HSE06+D3 gives Ga2In4Te3Se3 (P3m1) ((0001) plane strained biaxially by +1.2%) a unit-cell parameter a of 4.142 angstrom, a c lattice constant of 25.73 angstrom, a theoretical density of 5.292 g/cm^3, a mean NN distance of 2.667 angstrom, a shortest bond length from In to its first coordination sphere of 2.617 angstrom and a maximum distance from In to its first-shell neighbors of 2.797 angstrom. r2SCAN+rVV10 predicts that AlInAg2Te4 (I-4) (temp. 300 K) has a median free path of the heat carriers of 82 nm, a median phonon group velocity (heat-carrying modes) of 1.5 km s⁻¹ and a median lifetime of heat-carrying phonons of 54 ps. OFR2 predicts that Cu2Ti (Cmcm) has an electronic DOS in a window of about ±0.2 eV centered on the Fermi energy of 0.528 states/eV per atom. r2SCAN predicts that Au5AgGe (P4/mmm) has a volume-specific absorption cross-section σ_abs/V of a small sphere in H₂O (400–700 nm) of 23 μm²/μm³ and a volume-specific absorption cross-section σ_abs/V of a small sphere in H₂O (700–1350 nm) of 3.2 μm²/μm³. r2SCAN predicts that NbO2F (Ima2) has a position of the strongest infrared absorption band of 575 cm⁻¹, an infrared intensity I_IR of the strongest IR-active phonon of 2447 km/mol, a sum of IR intensities of 8816 km/mol and a maximum polar LO phonon wavenumber of 1035 cm⁻¹. r2SCAN predicts that Al4B6O15 (R3) has an elastic constant C15 of 1.9 GPa. r2SCAN+rVV10 predicts that Bi2Na2K3Rb (P3m1) has an electron effective mass m_n* (density of states) of 0.10 m0, an effective density of states in the conduction band at 300 K of 8.4e+17 cm^-3, an energy difference between the first and second conduction bands of 1.74 eV, a hole eff. mass of 1.9 m0, a density of states effective mass of holes of 3.0 m0 and a valence band effective density of states N_v at 300 K of 1.3e+20 cm^-3. r2SCAN+rVV10 predicts that SnZnAsP (Cc) has a modulus of rigidity of 39 GPa and an elastic modulus of 100 GPa.